Simulation summary

Within vdW-DF-C09, Cs2LiInCl6 in Fm-3m is found to have a volume of the unit cell of 1073 Å³, a number of atoms in the cell of 40 and a volume per atom of 26.83 Å³.
Within r2SCAN meta-GGA, BaAg₂IrF₈ in P2/m is found to have a volume of the unit cell of 184.4 Å³ and a number of atoms in the cell of 12.
CrW in Pm-3m was studied in r2SCAN meta-GGA, where its volume of the unit cell (Z = 1) equals 27.29 Å³ and its volume per atom equals 13.64 Å³.
Ga4NAs3 in Cm was studied in GFN1-xTB (tight binding), where its volume of the unit cell (Z = 2) equals 333.2 Å³.